First-principles data

Within PBEsol, lacunar spinel Ti<sub>4</sub>GaS<sub>8</sub> is found to have a volume of the conventional unit cell (52 atoms) of 953.2 Å³ and a volume per atom of 18.33 Å³.
TiCuB (space group Cmcm) was studied in r2SCAN-L, where its volume of the conventional unit cell equals 130.7 Å³, its number of atoms in the cell equals 12 and its volume per atom equals 10.89 Å³.
Ba3Sr2Mg2 (space group R-3m) was studied in r2SCAN, where its volume of the conventional unit cell (hexagonal axes) equals 996.5 Å³ and its number of formula units Z equals 3.
Within PBE, NaYIn2F6 (space group Fm-3m) is found to have a volume of the conventional unit cell (Z = 4) of 722.0 Å³.
Within r2SCAN, LiNbB<sub>3</sub> (space group No. 166) is found to have a volume of the conventional unit cell (hexagonal axes, 30 atoms) of 313.8 Å³.
LiHgPO4 (space group Pnma) was studied in PBEsol, where its volume of the conventional unit cell (Z = 4) equals 338.3 Å³.
Be<sub>8</sub>SeS<sub>7</sub> (space group No. 216) was studied in PET-MAD-S 1.6+D3(BJ) (machine-learned potential), where its volume of the conventional unit cell equals 929.2 Å³ and its number of atoms in the cell equals 64.
ScMo2Si2 (space group P4/mbm) was studied in PBEsol, where its volume of the conventional unit cell (10 atoms) equals 150.2 Å³.